First-principles data

compound & space group & case & functional & result \\
\hline
ordered YTe$_{0.25}$Se$_{0.75}$ & P6$_{3}$/mmc & - & r2SCAN+rVV10 & incompressibility 81 GPa \\
tetragonal As₂Co₂Nd & I4/mmm & - & r²SCAN & elastic modulus c$_{11}$ 237 GPa; elastic modulus c$_{12}$ 58.0 GPa; elastic modulus c$_{13}$ 84.5 GPa; elastic modulus c$_{33}$ 139 GPa; elastic modulus c$_{44}$ 82.0 GPa; elastic modulus c$_{66}$ 71.4 GPa \\
ScTaB$_{3}$ & Cmcm & - & r²SCAN & ε$_{2}$ at 3 eV excluding the intraband (Drude) term 13; ε$_{2}$ at 5 eV excluding the intraband (Drude) term 9.3 \\
C$_{4}$H$_{10}$N$_{2}$O$_{2}$ & Pnma & +0.8% biaxial strain in the (100) plane & r2SCAN+D3(BJ) & m$_{e}$* 2.23 m0 \\